DFT results

compound; space group; system; theory; remark; effective mass of electrons [m_e]
HfPtSi; F-43m; +2.4% biaxial strain in the (001) plane, other dimensions held; DFT-PBEsol; doubtful; 1.11